First-principles data

## SrRhO6Br in P312, #149
DFT-PBEsol results
hole effective mass mh* harmonically averaged over directions: 1.356 m_e

## HfSnS2Se2 in Imm2, #44
MS0 results
hole effective mass mh* harmonically averaged over directions: 0.320 m_e